Computed values

When In(101) on Si-ended La2SiO5(010) (X1 oxyorthosilicate structure) is calculated with r2SCAN+rVV10, the metal–substrate distance is 2.19 angstrom. When Re(0001) on ZnF2(110) (rutile structure) is calculated with r2SCAN+rVV10, the metal–substrate distance is 2.12 angstrom. When Pt(001) on CaWO4(001) (scheelite structure) is calculated with r2SCAN+rVV10, the metal–substrate distance is 1.89 angstrom. We ran r2SCAN+rVV10 on Rh(001) on ZnF2(100) (rutile structure) and found that its metal–substrate distance is 1.73 angstrom. When W(110)/Mg-terminated KMgF3(001) (cubic perovskite structure) is calculated with r2SCAN+rVV10, the metal–substrate distance is 2.42 angstrom. We ran r2SCAN+rVV10 on Mo(110)/LaScO3(100) (orthorhombic perovskite structure) and found that its metal–substrate distance is 1.65 angstrom. When TiAl(101)/RuO2(100) (rutile structure) is calculated with r2SCAN+rVV10 (remark: the interface didn't stay intact), the metal–substrate distance is -0.21 angstrom. When a TaN(100) contact to arsenene monolayer is calculated with r2SCAN+rVV10, the interlayer spacing at the contact is 2.647 angstrom, the WF of the contact is 3.119 eV and the vacuum level shift on adding the 2D layer is 0.814 eV.